Q: What does r²SCAN+rVV10 give for RuSi<sub>2</sub> [I4/mcm, no. 140]?
A: The unit-cell volume (12 atoms) is 167.3 Å³.

Task: estimate the r2SCAN result for KLiSe<sub>6</sub>At<sub>2</sub> [R3, no. 146].
Answer: unit-cell volume (hexagonal axes, 30 atoms) 1130 Å³

Q: What does r2SCAN give for Ba3SnO4 [Pmm2]?
A: The unit-cell volume (Z = 1) is 157.6 Å³ and the volume per atom is 19.70 Å³.

Task: estimate the PBEsol result for Sc<sub>2</sub>BiTe [R-3m, no. 166].
Answer: unit-cell volume (hexagonal axes, Z = 3) 303.1 Å³

Task: estimate the LDA result for ScN [P6<sub>3</sub>/mmc, no. 194].
Answer: unit-cell volume 51.25 Å³, number of atoms in the cell 4 and volume per atom 12.81 Å³

Task: estimate the PBEsol result for LiAlO2 [P63/mmc].
Answer: unit-cell volume 78.23 Å³ and number of atoms in the cell 8

Q: What does LDA give for AlIn<sub>3</sub>Sb<sub>4</sub> [P-43m, no. 215]?
A: The unit-cell volume is 254.5 Å³, the number of formula units Z is 1 and the volume per atom is 31.82 Å³.

Task: estimate the HSE06 result for SrNi<sub>4</sub>O<sub>8</sub> [R-3m, no. 166].
Answer: unit-cell volume (hexagonal axes, Z = 3) 494.2 Å³

Q: What does MACE-MPA-0 (machine-learned potential) give for ScMo<sub>2</sub>AlIn<sub>3</sub> [Fmm2, no. 42]?
A: The unit-cell volume is 541.0 Å³, the number of atoms in the cell is 28 and the volume per atom is 19.32 Å³.

Task: estimate the PBEsol result for HfTe<sub>2</sub> [I-42d, no. 122].
Answer: unit-cell volume 441.0 Å³ and number of atoms in the cell 12

Q: What does r2SCAN give for GeTe<sub>2</sub> [Pbcn, no. 60]?
A: The unit-cell volume (Z = 4) is 372.7 Å³ and the volume per atom is 31.06 Å³.

Q: What does r²SCAN+D4 give for CsGaAsH [P3m1, no. 156]?
A: The unit-cell volume (Z = 1) is 97.34 Å³.